r²SCAN+rVV10 and r²SCAN run on ZnAl₂TeSe₃ (P1) (remark: signs depend on the cell's orientation) finished: piezoelectric stress coefficient (e31) = 0.00 C/m², piezoelectric stress coefficient (e32) = 0.00 C/m², piezoelectric stress coefficient (e33) = -0.01 C/m², piezoelectric stress coefficient (e34) = -0.01 C/m², piezoelectric stress coefficient (e35) = -0.02 C/m², piezoelectric stress coefficient (e36) = 0.10 C/m²
r²SCAN run on Mg2TiSnO6 (R3) (remark: signs depend on the cell's orientation) finished: piezoelectric stress coefficient (e11) = -0.33 C/m², piezoelectric stress coefficient (e14) = 0.02 C/m², piezoelectric stress coefficient (e15) = 0.90 C/m², piezoelectric stress coefficient (e22) = 0.53 C/m², piezoelectric stress coefficient (e31) = 0.04 C/m², piezoelectric stress coefficient (e33) = 0.60 C/m²